Computed values

MnBiSe2I (space group C2/m) / PBEsol / unit-cell volume 527.6 Å³ / number of atoms in the cell 20
HfPdPt2 (space group P4/mmm) / r²SCAN / unit-cell volume (Z = 1) 63.88 Å³ / volume per atom 15.97 Å³
MgCd2O3 (space group P-3m1) / PET-OMat-S (machine-learned potential) / unit-cell volume (6 atoms) 73.92 Å³
TiTaNbW (space group Cmm2) / r²SCAN / unit-cell volume 137.2 Å³ / number of formula units Z 2 / volume per atom 17.15 Å³